First-principles data

At the PBEsol+DMFT level, PdTa₃ (No. 65) shows a coefficient of the T-linear term in the electronic heat capacity of 9.160 mJ/(mol K²).
At the PBEsol+DMFT level, a (001)-oriented TiZrSi surface (No. 139) (t_film = 7.3 Å) shows a coefficient of the T-linear term in the electronic heat capacity of 9.309 mJ/(mol K²).
According to PBEsol+DMFT, Ir₂CoSi₄ (No. 12) (at the lattice parameters of CoIr₂Ge₄) has a coefficient of the T-linear term in the electronic heat capacity of 11.774 mJ/(mol K²).
At the PBEsol+DMFT level, CoCu₇ (No. 225) (at the lattice parameters of Rh₇Co) shows a coefficient of the T-linear term in the electronic heat capacity of 19.072 mJ/(mol K²).
According to PBEsol+DMFT, Ru₂LaCP (No. 63) has a coefficient of the T-linear term in the electronic heat capacity of 4.390 mJ/(mol K²).
According to PBEsol+DMFT, a (010)-oriented Ni₃Sb₂As₂ surface (No. 14) (t_film = 6.4 Å) has a coefficient of the T-linear term in the electronic heat capacity of 21.035 mJ/(mol K²).
According to PBEsol+DMFT, SnRu (No. 65) has a coefficient of the T-linear term in the electronic heat capacity of 11.618 mJ/(mol K²).
At the PBEsol+DMFT level, Nb₃Mo₅ (No. 123) shows a coefficient of the T-linear term in the electronic heat capacity of 9.912 mJ/(mol K²).
According to PBEsol+DMFT, NiHfSr₂O₆ (No. 123) (-2.25% biaxial strain in (110), no Poisson relaxation) has a coefficient of the T-linear term in the electronic heat capacity of 3.77 mJ/(mol K²).
According to PBEsol+DMFT, B2 RuTi (No. 221) has a coefficient of the T-linear term in the electronic heat capacity of 1.286 mJ/(mol K²).
According to PBEsol+DMFT, MoTaAsP (No. 44) has a coefficient of the T-linear term in the electronic heat capacity of 3.568 mJ/(mol K²).
According to PBEsol+DMFT, MoNb₃N₂ (No. 156) has a coefficient of the T-linear term in the electronic heat capacity of 9.450 mJ/(mol K²).
At the PBEsol+DMFT level, cubic vanadium mononitride (VN) (under 16 GPa) shows a coefficient of the T-linear term in the electronic heat capacity of 5.298 mJ/(mol K²). As measured, VN (B1, Fm-3m) at ambient pressure has a Sommerfeld coefficient of 8.6 mJ/(mol K²) (low-temperature specific heat).
At the PBEsol+DMFT level, Al₅NiCo₂ (No. 166) (under 3 GPa) shows a coefficient of the T-linear term in the electronic heat capacity of 50.416 mJ/(mol K²).
At the PBEsol+DMFT level, NbHf₃VC₅ (No. 44) shows a coefficient of the T-linear term in the electronic heat capacity of 7.92 mJ/(mol K²).
At the PBEsol+DMFT level, Ag₅Ti (No. 123) shows a coefficient of the T-linear term in the electronic heat capacity of 14.766 mJ/(mol K²).
According to PBEsol+DMFT, Co2C (Pnnm) has a coefficient of the T-linear term in the electronic heat capacity of 9.216 mJ/(mol K²).
According to PBEsol+DMFT, Ru₅Ge (No. 10) (under uniaxial strain of -1% in the [010] direction) has a coefficient of the T-linear term in the electronic heat capacity of 18.432 mJ/(mol K²).
According to PBEsol+DMFT, Al₅Ir₄Mo (No. 123) has a coefficient of the T-linear term in the electronic heat capacity of 14.35 mJ/(mol K²).
According to PBEsol+DMFT, AgNiY₂ (No. 38) (at the lattice parameters of Y₂PtAg) has a coefficient of the T-linear term in the electronic heat capacity of 6.496 mJ/(mol K²).
At the PBEsol+DMFT level, MnIr (Cmmm) (remark: not the ground state) shows a coefficient of the T-linear term in the electronic heat capacity of 18.568 mJ/(mol K²).
According to PBEsol+DMFT, CoMgAs (No. 62) has a coefficient of the T-linear term in the electronic heat capacity of 7.665 mJ/(mol K²).
According to PBEsol+DMFT, Mo₂SnS₅Te (No. 156) has a coefficient of the T-linear term in the electronic heat capacity of 2.862 mJ/(mol K²).
According to PBEsol+DMFT, Zn₂NiO₄ (No. 74) (-0.75% isotropic strain within the (010) plane) has a coefficient of the T-linear term in the electronic heat capacity of 14.903 mJ/(mol K²).
At the PBEsol+DMFT level, B2 RhAl (Pm-3m) (-1% uniaxial strain along [110]) shows a coefficient of the T-linear term in the electronic heat capacity of 1.206 mJ/(mol K²).
According to PBEsol+DMFT, a (110)-oriented Zn₂PtCo surface (No. 225) (t_film = 4.2 Å) has a coefficient of the T-linear term in the electronic heat capacity of 162.08 mJ/(mol K²).
According to PBEsol+DMFT, Ru₅Co₃Ni₂ (No. 38) (Amm2 configuration, 60% heteroatomic pairs) has a coefficient of the T-linear term in the electronic heat capacity of 57.00 mJ/(mol K²).
At the PBEsol+DMFT level, TiSnSSe₃ (No. 6) shows a coefficient of the T-linear term in the electronic heat capacity of 3.174 mJ/(mol K²).
According to PBEsol+DMFT, W₃Ta₂Ti (No. 10) has a coefficient of the T-linear term in the electronic heat capacity of 14.298 mJ/(mol K²).
According to PBEsol+DMFT, CoFeBaP₂ (No. 22) has a coefficient of the T-linear term in the electronic heat capacity of 6.010 mJ/(mol K²).
At the PBEsol+DMFT level, GaPtMo (No. 65) (under uniaxial strain of +1% in the [100] direction) shows a coefficient of the T-linear term in the electronic heat capacity of 4.356 mJ/(mol K²).
According to PBEsol+DMFT, Nb₂ScO₆ (No. 4) (under uniaxial strain of +1% in the [100] direction) has a coefficient of the T-linear term in the electronic heat capacity of 11.709 mJ/(mol K²).